formula; symmetry; method; result
hexagonal Zn3LaP3; No. 194; r2SCAN with spin–orbit coupling; "valence-band spin splitting 0.00 meV; valence-band spin-splitting coefficient α 0.00 eV Å; conduction band spin-splitting energy 0.00 meV; spin-splitting coefficient α for conduction electrons 0.00 eV Å"
trigonal TiRbCsBr6; No. 149; r2SCAN with spin–orbit coupling; "valence-band spin splitting 34 meV; conduction band spin-splitting energy 0.00 meV"